When gamma-MnO2 [C2/m, no. 12] (absolute temperature 600 K) is calculated with r2SCAN+U, the frequency below which heat is carried in 100 nm grains (50%) is 166 cm-1 and the frequency below which heat is carried in 100 nm grains (90%) is 343 cm-1. We ran r2SCAN on juangodoyite Na2Cu(CO3)2 [P21/c] (at 300 K) and found that its frequency below which heat is carried in 100 nm grains (50%) is 56 cm-1 and its frequency below which heat is carried in 100 nm grains (90%) is 157 cm-1. We ran r2SCAN on Cu2ZnSiSe4 [Pmn21] (at 300 K) and found that its frequency below which heat is carried in 100 nm grains (50%) is 42 cm-1 and its frequency below which heat is carried in 100 nm grains (90%) is 91 cm-1. We ran r2SCAN on tetragonal zirconium ruthenium palladium antimonide Zr2RuPdSb2 [I-42d, no. 122] (absolute temperature 600 K) and found that its frequency below which heat is carried in 100 nm grains (50%) is 84 cm-1 and its frequency below which heat is carried in 100 nm grains (90%) is 150 cm-1. We ran r2SCAN+rVV10 on α-PtO2 [P-3m1, no. 164] (absolute temperature 600 K) and found that its frequency below which heat is carried in 100 nm grains (50%) is 146 cm-1 and its frequency below which heat is carried in 100 nm grains (90%) is 241 cm-1. We ran r2SCAN on ilmenite-type ZnSnO3 [R-3] (at 600 K) and found that its frequency below which heat is carried in 100 nm grains (50%) is 75 cm-1 and its frequency below which heat is carried in 100 nm grains (90%) is 239 cm-1. We ran r2SCAN on monoclinic La2P3N7 [C2/c, no. 15] (absolute temperature 300 K) and found that its frequency below which heat is carried in 100 nm grains (50%) is 103 cm-1 and its frequency below which heat is carried in 100 nm grains (90%) is 483 cm-1. When Lu2NiMnO6 [P21/c] (at 600 K) is calculated with r2SCAN+U, the frequency below which heat is carried in 100 nm grains (50%) is 70 cm-1 and the frequency below which heat is carried in 100 nm grains (90%) is 279 cm-1.